First-principles data

We ran DFT-r2SCAN on MgZrPd6 [P4/mmm] and found that its E above hull is 0.0 meV per atom, its energy of cohesion is 4.69 eV/atom, its density of states at the Fermi level is 0.64 per eV per atom, its bare Sommerfeld coefficient is 12.16 mJ/(mol K²) and its mass density is 10.02 g/cm^3. When Hf₄GaC₂Te [P6̄m2] is calculated with DFT-r2SCAN, the E above hull is 67 meV per atom, the energy of cohesion is 6.58 eV/atom, the density of states at the Fermi level is 0.19 per eV per atom, the bare Sommerfeld coefficient is 3.52 mJ/(mol K²), the mass density is 11.51 g/cm^3 and the DFT+SOC formation energy is -0.855 eV/atom. When Hf₂Ni₂Be₁₅ [R3̄m] is calculated with DFT-r2SCAN, the E above hull is 15 meV per atom, the energy of cohesion is 4.46 eV/atom, the density of states at the Fermi level is 0.28 per eV per atom, the bare Sommerfeld coefficient is 12.5 mJ/(mol K²), the mass density is 5.61 g/cm^3 and the DFT+SOC formation energy is -0.298 eV/atom. When Ni₃Al₁₅Ge₄ [Im3̄m] is calculated with DFT-r2SCAN, the E above hull is 15 meV per atom, the energy of cohesion is 4.00 eV/atom, the density of states at the Fermi level is 0.22 per eV per atom, the bare Sommerfeld coefficient is 11.2 mJ/(mol K²) and the mass density is 3.94 g/cm^3. We ran DFT-r2SCAN on Mg₁₂PtIn₃ [P4/mmm] and found that its E above hull is 37 meV per atom, its energy of cohesion is 2.29 eV/atom, its density of states at the Fermi level is 0.38 per eV per atom, its bare Sommerfeld coefficient is 14.4 mJ/(mol K²), its mass density is 4.11 g/cm^3 and its DFT+SOC formation energy is -0.197 eV/atom. When SrLaGe₂ [Pmc2₁] is calculated with DFT-r2SCAN, the E above hull is 60 meV per atom, the energy of cohesion is 4.16 eV/atom, the density of states at the Fermi level is 0.50 per eV per atom, the bare Sommerfeld coefficient is 4.76 mJ/(mol K²) and the mass density is 5.58 g/cm^3. We ran r²SCAN+U+rVV10 on EuCr₂F₁₂ [P1̄] and found that its E above hull is 45 meV per atom, its density of states at the Fermi level is 0.44 per eV per atom, its bare Sommerfeld coefficient is 15.5 mJ/(mol K²) and its mass density is 4.51 g/cm^3. We ran DFT-r2SCAN on Fe₂Rh₆Pt [C2/m] and found that its E above hull is 45 meV per atom, its energy of cohesion is 5.40 eV/atom, its density of states at the Fermi level is 0.93 per eV per atom, its bare Sommerfeld coefficient is 19.71 mJ/(mol K²), its mass density is 12.49 g/cm^3 and its DFT+SOC formation energy is -0.104 eV/atom. We ran DFT-r2SCAN on ordered Zr₀.₅Ti₀.₅Fe [P4/mmm] and found that its E above hull is 118 meV per atom, its energy of cohesion is 5.00 eV/atom, its density of states at the Fermi level is 0.69 per eV per atom, its bare Sommerfeld coefficient is 3.26 mJ/(mol K²) and its mass density is 6.86 g/cm^3. We ran r²SCAN+rVV10 on La₃Au₂As₄ [C2/m] and found that its E above hull is 74 meV per atom, its energy of cohesion is 4.78 eV/atom, its density of states at the Fermi level is 0.30 per eV per atom, its bare Sommerfeld coefficient is 6.30 mJ/(mol K²), its mass density is 8.32 g/cm^3 and its DFT+SOC formation energy is -1.164 eV/atom. We ran DFT-r2SCAN on SrIr₂Al₉ [I4₁/amd] and found that its E above hull is 24 meV per atom, its energy of cohesion is 4.60 eV/atom, its density of states at the Fermi level is 0.46 per eV per atom, its bare Sommerfeld coefficient is 13.0 mJ/(mol K²), its mass density is 5.87 g/cm^3 and its DFT+SOC formation energy is -0.565 eV/atom. We ran DFT-r2SCAN on SrLa3V4O16 [P-4m2] and found that its E above hull is 65 meV per atom, its energy of cohesion is 6.33 eV/atom, its density of states at the Fermi level is 0.39 per eV per atom, its bare Sommerfeld coefficient is 22.1 mJ/(mol K²) and its mass density is 4.35 g/cm^3.